Calculated properties

## Bi1 Sb1 Sn2 Te5 (No. 1), ordered P1 structure with 33% unlike-atom pairs
LDA results
remark: doubtful: it includes the strain energy of another functional's geometry
total energy with respect to the Cm-ordered phase: -0.428 meV per atom